Simulation summary

Q: What does MS2 give for half-Heusler HfCoBi?
A: The unit cell volume (Z = 4) is 227.4 Å³.

Q: What does r²SCAN give for KNaCuAu3 in R3m?
A: The cell volume V (hexagonal axes) is 360.4 Å³ and the number of atoms in the cell is 18.

Q: What does GGA-PBEsol give for fcc cobalt?
A: The conventional cell volume (4 atoms) is 41.57 Å³.

Task: estimate the MACE-MPA-0 (machine-learned potential) result for W2IrNi in Pmm2.
Answer: volume of the unit cell (4 atoms) 57.05 Å³ and volume per atom 14.26 Å³

Task: estimate the r²SCAN result for LuPd2Au in P4/mmm.
Answer: cell volume (4 atoms) 68.72 Å³ and volume per atom 17.18 Å³

Task: estimate the PET-MAD-S 1.6 (machine-learned potential) result for defect chalcopyrite cadmium indium telluride.
Answer: unit cell volume (14 atoms) 507.0 Å³ and volume per atom 36.21 Å³

Q: What does HSE give for MgSc2SiSe6 in R-3?
A: The volume of the unit cell (hexagonal axes) is 679.8 Å³ and the number of formula units Z is 3.

Task: estimate the CHGNet 0.3.0 (machine-learned potential) result for Zn2ScAl3O8 in R-3m.
Answer: volume of the unit cell (hexagonal axes) 434.9 Å³, number of formula units Z 3 and volume per atom 10.35 Å³

Q: What does PET-MAD-S 1.6 (machine-learned potential) give for HgZn3S2Te2 in R3m?
A: The volume of the conventional unit cell (hexagonal axes) is 608.3 Å³ and the number of formula units Z is 3.

Q: What does DFT-LDA give for AlIn3As2Sb2 in Fmm2?
A: The unit cell volume is 932.9 Å³ and the number of atoms in the cell is 32.

Task: estimate the GGA-PBEsol result for Hg3Ag in Pmm2.
Answer: volume of the unit cell (4 atoms) 82.31 Å³

Q: What does SevenNet-0 (machine-learned potential) give for foordite tin niobate?
A: The unit cell volume is 491.8 Å³ and the number of formula units Z is 4.

Q: What does r2SCAN+rVV10 give for Tl3Bi2MnTe6 in C2/m?
A: The unit cell volume (Z = 2) is 776.6 Å³.

Task: estimate the r²SCAN result for Mg2MnWO6 in P2_1/c.
Answer: unit-cell volume (20 atoms) 211.8 Å³

Q: What does AM05 give for indium antimonide-I?
A: The unit cell volume (Z = 4) is 283.5 Å³ and the volume per atom is 35.44 Å³.

Task: estimate the SevenNet-0+D3(BJ) (machine-learned potential) result for CuAu-ordered AlGaAs2 in P-4m2.
Answer: unit cell volume 91.29 Å³ and number of formula units Z 1

Q: What does r2SCAN+rVV10 give for InGeSb in P3?
A: The conventional cell volume is 2196 Å³ and the number of atoms in the cell is 72.

Q: What does rev-vdW-DF2 give for ReV2S2Se4 in P3m1?
A: The unit cell volume (Z = 1) is 179.1 Å³.

Task: estimate the r2SCAN+rVV10 result for MgBeSe2 in Pna2_1.
Answer: unit-cell volume 338.9 Å³, number of formula units Z 4 and volume per atom 21.18 Å³

Task: estimate the r²SCAN result for Ni2Pd4As3 in Amm2.
Answer: volume of the unit cell (18 atoms) 259.6 Å³

Q: What does MACE-MPA-0 (machine-learned potential) give for CoAl3 in R-3m?
A: The unit cell volume (hexagonal axes, Z = 3) is 170.0 Å³ and the volume per atom is 14.17 Å³.

Q: What does GGA-PBEsol give for HfMo3N4 in C2/m?
A: The unit cell volume (Z = 2) is 163.7 Å³.

Task: estimate the r²SCAN result for ZnBe3Te4 in Pmn2_1.
Answer: unit cell volume 384.3 Å³, number of formula units Z 2 and volume per atom 24.02 Å³

Q: What does r2SCAN+rVV10 give for Ga6SnTe10 in C2?
A: The volume of the unit cell is 2158 Å³ and the number of atoms in the cell is 68.